First-principles data

La2Zr2O5S2 (I4/mmm, no. 139); r²SCAN (remark: without LO-TO splitting); ω_max(Γ) 835 cm-1
Fm-3m LiCl (100) with a Fm-3m Ac (111) overlayer, fit 2; r2SCAN+rVV10 with HSE06 band edges (remark: this method failed a lab check: a barrier's change between two metals on one substrate); n-type Schottky barrier height 2.24 eV; p-type Schottky barrier height 5.65 eV
TaVO5 (Pnma, no. 62), (100) facet, O-terminated, with V beneath, from the bulk band edges; HSE; surface EA 5.93 eV
Sr3Ge2O7 (P21/c, no. 14); r2SCAN+rVV10; formation enthalpy -2.69 eV per atom
HfMn6Ge6 (P6/mmm, no. 191); r²SCAN; dω/dP of the highest-frequency phonon 4.9 cm-1/GPa; Grueneisen coefficient of the highest-lying vibrational mode 1.97; minimum phonon Gruneisen parameter with a low-frequency cutoff of 50 cm-1 0.89; bulk modulus (K) 146 GPa
Ca2InGaN2 (P4mm), (001) surface, ending in Ca over N and In; r²SCAN; workfunction 2.13 eV
high-temperature monoclinic bismuth orthophosphate; r2SCAN shifted to the HSE06 gap + spin-orbit coupling; direct-transition absorption onset at α = 1 × 10⁴ cm⁻¹ 4.75 eV; computed absorption onset relative to the band gap 0.11 eV; direct-transition absorption onset at α = 10 × 10⁴ cm⁻¹ 4.90 eV; direct contribution to the absorption coefficient at 589 nm 0.00 per μm; ideal solar cell efficiency for a 0.5 μm thick absorber with direct absorption only 0.0 %
LaCuAl4 (Cmcm); r²SCAN; single-crystal elastic constant C44 55.4 GPa; single-crystal elastic constant C55 75.9 GPa; single-crystal elastic constant C66 52.3 GPa